Simulation summary

Compound  Symmetry  Case  Method  Frequency below which phonons contribute 50% of κ_L in 100 nm grains [cm-1]  Frequency below which phonons contribute 90% of κ_L in 100 nm grains [cm-1]
LiSi2B  P42/nmc  at 300 K  r²SCAN  132  250
pyrochlore Nd2Sn2O7  -  at 300 kelvin  r²SCAN  69  233
CaRh2O4  Pnma  at 600 kelvin  r²SCAN  110  277
CuC4N2H4Cl2  C2/m  at 300 kelvin  r²SCAN+rVV10  63  236
ordered Mg0.5Cd0.5Se  R3m  at 300 kelvin  r²SCAN+rVV10  56  106
BiNiIO6  P-31c  at 600 kelvin  r²SCAN  66  406
ordered InSn0.5Si0.5P2  Fmm2  at 300 kelvin  r²SCAN  52  100
stibiocolumbite (NbSbO4)  -  at 300 kelvin  r²SCAN  63  307
SnSi2S6  C2/c  at 600 K  r²SCAN  39  138
CdBeSe2  I-42d  at 300 kelvin  r²SCAN  49  165
α-MnMoO4-type CrVO4  -  at 300 kelvin  r²SCAN+U  94  288
Ba2CuTeO6  I4/mmm  at 600 kelvin  r²SCAN  85  367
Co5AlO8  R-3m  at 300 kelvin  r²SCAN+U  138  319
CaSnS3  R-3  at 600 kelvin  r²SCAN  53  152
Mg6ZrO8  Fm-3m  at 600 kelvin  r²SCAN  109  299
Rh2S3  R-3c  at 300 kelvin  r²SCAN  105  171